[SevenNet-0 (machine-learned potential)] InGa2AlP2As2 (Fmm2): conventional cell volume = 748.0 Å³, number of formula units Z = 4, volume per atom = 23.38 Å³
[PET-OMat-S (machine-learned potential)] Pt2 Si1 (I4/mmm): volume of the conventional unit cell = 94.45 Å³, number of atoms in the cell = 6
[DFT (r2SCAN)] Cr1 Gd1 O3 (Pnma): unit cell volume = 223.0 Å³, number of atoms in the cell = 20
[DFT (r2SCAN)] O12 Pb1 Sr4 Zr3 (Im-3m): unit cell volume = 577.8 Å³, number of formula units Z = 2
[hybrid DFT (HSE06)] CaLaAlSiN4 (P21): unit cell volume (Z = 2) = 217.6 Å³, volume per atom = 13.60 Å³
[PET-OMat-S (machine-learned potential)] Hf2 Nb1 O8 Zr1 (Amm2): unit cell volume = 269.2 Å³, number of formula units Z = 2
[MACE-MPA-0 (machine-learned potential)] Al1 Mg2 Mn3 Se8 (R-3m): unit cell volume (hexagonal axes) = 969.1 Å³, number of formula units Z = 3
[MACE-MPA-0 (machine-learned potential)] Cu2 Li1 S3 Se1 V1 (Cm): cell volume V (16 atoms) = 361.9 Å³